Compound & Space group & Case & Theory & Remark & Result \\
\hline
RbCdIn2Cl5 & I4/mcm & - & r2SCAN+rVV10 & - & energy above hull 44 meV/atom; cohesive energy 2.98 eV/atom; density 3.99 g/cm³ \\
Tl3LaSb2Se6 & C2/m & - & r2SCAN+rVV10 & - & volume 29.4 Å³ per atom \\
CaSb4Te7 & P-3m1 & evaluated at temperature T = 300 K & r2SCAN+rVV10 & - & frequency below which heat is carried in 100 nm grains (50%) 46 cm-1; frequency below which heat is carried in 100 nm grains (90%) 115 cm-1 \\
Ta5NbC6 & P-62m & - & DFT (r2SCAN) & doubtful: the cell and its end members may not have kept one structure & energy of mixing from TaC and NbC in the P-62m structure -15.52 meV/atom \\
La2PdCu4Ge3 & P-4m2 & - & DFT (r2SCAN) & - & electrons per atom (filled shells, La 5d) 2.2; band centre from the Fermi level (filled shells, La 5d) -2.58 eV; electrons per atom (filled shells, La 4f) 0.2; band centre from the Fermi level (filled shells, La 4f) -1.87 eV; electrons per atom (filled shells, Pd 4d) 9.4; band centre from the Fermi level (filled shells, Pd 4d) -2.93 eV \\
Sc2PdGe & P2_1/m & - & DFT (r2SCAN) & - & electrons per atom (filled shells, Sc 3d) 1.7; band centre from the Fermi level (filled shells, Sc 3d) -2.12 eV; electrons per atom (filled shells, Pd 4d) 9.2; band centre from the Fermi level (filled shells, Pd 4d) -3.81 eV; electrons per atom (filled shells, Ge 4s) 1.5; band centre from the Fermi level (filled shells, Ge 4s) -8.79 eV \\
Zr2N & P42/mnm & - & DFT (r2SCAN) & - & elastic constant (C11) 228 GPa; elastic constant (C12) 207 GPa; elastic constant (C13) 102 GPa; elastic constant (C33) 381 GPa; elastic constant (C44) 127 GPa; elastic constant (C66) 122 GPa \\
SbP2O6 & Cmcm & (110) slab, top layer O, then P & DFT (r2SCAN) & - & outer atoms move out from slab middle (O) -0.14 Å \\
MoO2F2 & Cmcm & holes & r2SCAN+SOC & - & Seebeck coefficient at 600 K (doping 1e+18 per cm³) 726 μV/K; Seebeck coefficient at 600 K (doping 1e+19 per cm³) 528 μV/K; Seebeck coefficient at 600 K (doping 1e+20 per cm³) 330 μV/K; Seebeck coefficient at 600 K (doping 1e+21 per cm³) 134 μV/K \\
Ba2AlSbO6 & Fm-3m & holes & HSE06+SOC & - & Seebeck coefficient at 300 K (doping 1e+18 per cm³) 723 μV/K; Seebeck coefficient at 300 K (doping 1e+19 per cm³) 525 μV/K; Seebeck coefficient at 300 K (doping 1e+20 per cm³) 329 μV/K; Seebeck coefficient at 300 K (doping 1e+21 per cm³) 146 μV/K \\
CaLaMnTiO6 & Pc & - & r2SCAN+U & - & field gradient Vzz (Ca) -2.18 ×10²¹ V/m²; field gradient's asymmetry (Ca) 0.51; quadrupole coupling size (Ca) 2.15 MHz; highest NQR line (Ca) 0.448 MHz; field gradient Vzz (La) -11.2 ×10²¹ V/m²; field gradient's asymmetry (La) 0.81 \\
PbHg2Se2Te & P3m1 & - & rSCAN & - & density of states within about 0.2 eV of the Fermi level 0.196 states/eV per atom \\
AcTiAsO2 & Cmcm & evaluated at temperature T = 600 K & DFT (r2SCAN) & - & cubic forces at classical thermal displacements percent of harmonic 24; four phonon percent of heat carrying phonons scattering 26; tunnelling percent of conductivity 14 \\
Ru2IrGa3 & P4/mmm & - & DFT (r2SCAN) & - & colour CIELAB (L*) 68; colour CIELAB (a*) -2; colour CIELAB (b*) -5; colour CIELAB (C*) 5 \\
P63/mmc AgAlO2(10-10) on Fm-3m MgO(100) & - & - & r2SCAN+rVV10 with HSE06 band edges & - & valence offset (film less substrate) -0.31 eV; conduction offset (film less substrate) -4.12 eV \\
Ca2AgCd & P4/mmm & - & hybrid DFT (HSE06) & - & lowest optical phonon at the zone centre (negative if imaginary) 32.26 cm⁻¹ \\
MnNi12Sb3 & P4/mmm & - & DFT (PBEsol) & the magnetic order is undecided & net magnetic moment 0.00 μB per atom \\
Ag3GaSnO5 & I4mm & - & r2SCAN+rVV10 & - & formation energy -0.92 eV per atom \\
C4H6CdN8S2 & P2_1/c & - & r2SCAN+rVV10 & - & mean electron effective mass 5.00 electron masses \\
CsRbVS3 & C2/m & - & r2SCAN+rVV10 & - & rms displacement along one axis at 0 K (Cs) 0.050 Å; rms displacement along one axis at 0 K (Rb) 0.055 Å; rms displacement along one axis at 0 K (V) 0.046 Å; rms displacement along one axis at 0 K (S) 0.063 Å \\
MgMn2SnO6 & R3 & - & hybrid DFT (HSE06) & - & sizes of the largest moments within atomic spheres (Mn) 4.09 μB \\
cubic K2LiAlH6 & - & -0.8% equibiaxial strain in (001) & HSEsol & - & calculated band gap 3.35 eV \\
La2YAs3 & I4/mmm & - & hybrid DFT (HSE06) & - & calculated band gap 0.00 eV \\
LiAc4CuO8 & Cmmm & - & DFT (r2SCAN) & - & electron mass (along a) 0.93 m_e; electron mass (along c) 0.93 m_e \\
SrLa2Ag & P4mm & - & SG4 & - & lowest optical phonon at the zone centre (negative if imaginary) 55.03 cm⁻¹ \\
hexagonal Pt2Ge(10-10)/rhombohedral SrZrN2(10-14) stack & - & - & r2SCAN+rVV10 & this method failed a lab check: work of separation & work of separation 1.96 J/m² \\
SrGaSn & P6_3/mmc & - & DFT (r2SCAN) & - & mean phonon frequency (Sr) 106 cm-1; mean phonon frequency (Ga) 136 cm-1; mean phonon frequency (Sn) 107 cm-1 \\
cubic ZrRu(110) on a tetragonal K2HgO2(001) substrate & - & - & r2SCAN+rVV10 with HSE06 band edges & this method failed a lab check: a barrier's change between two metals on one substrate & electron barrier 1.27 eV; hole barrier 2.02 eV \\
Ca3Zn3Ga & C2/m & - & DFT (r2SCAN) & - & interband ε2 (0.5 eV) 89; interband ε2 (0.75 eV) 47; interband ε2 (1 eV) 31; interband ε2 (1.25 eV) 22; interband ε2 (1.5 eV) 19; interband ε2 (2 eV) 12 \\
Y2S3 & Pnma & Cl on S's site, site 4c at 0.27 0.25 0.19, in the growth that favours it most & r2SCAN with HSE06 band edges & Its formation energy is below zero at every Fermi level, so either the crystal takes up this defect in bulk, or a competing phase that would limit it isn't listed & formation energy with Fermi level at valence band top (charge +1) -1.71 eV; formation energy with Fermi level at valence band top (charge 0) -0.28 eV \\
amorphous 63Ta2O5–37La2O3 (mol%) & - & - & r2SCAN+rVV10 & a learned potential made the glass & harmonic heat capacity (500 K) 0.350 J/(g K); harmonic heat capacity (600 K) 0.361 J/(g K) \\
La2Ir2Ni & Immm & - & DFT (PBEsol) & without LO-TO splitting & highest zone-center phonon frequency 240 cm⁻¹ \\